Computed values

ZnNi$_{8}$Si$_{2}$ (Immm) by r2SCAN → unscreened plasma energy of free electrons 3.60 eV, least unscreened plasma energy over polarisations 3.08 eV, lowest plasmon 17.36 eV, plasmonic quality −ε1/ε2 at 633 nm 0.59, sunlight absorbed by an opaque piece 35 %, daylight through a 10 nm film 27 %